Calculated properties

We ran r2SCAN on K₂CdF₄ in Pbam, #55 and found that its unit cell volume (Z = 2) is 240.8 Å³.
We ran r2SCAN+rVV10 on PtC₂O₄N₃H₈Cl₂ in P-1, #2 and found that its unit cell volume is 823.2 Å³, its number of atoms in the cell is 80 and its volume per atom is 10.29 Å³.
When CoPO₄·H₂O in C2/c, #15 is calculated with r2SCAN+U, the unit cell volume is 342.7 Å³ and the number of atoms in the cell is 36.
We ran PBE on Ti₅Ge₂C₃ in R-3m, #166 and found that its unit cell volume (hexagonal axes) is 384.3 Å³ and its number of formula units Z is 3.